[r2SCAN] Ti3Ag2Ga (P4/mmm) (remark: doubtful): intraband plasma energy for polarisation parallel to the c axis = 2.419 eV
[r2SCAN] Au3PtSr3 (C2/m): volume = 28 Å3/atom
[r2SCAN] FePb3Zr5 (P63/mcm): Curie temperature (Tc) = 280 K, magnetic transition temperature (MFA) = 530 K, Weiss temperature θW = 530 K, total magnon bandwidth W_mag = 215 meV
[r2SCAN] BiRhSe (P213), self-trapped hole (remark: no self-trapped carrier was found): stabilisation energy of the self-trapped state = 0.00 eV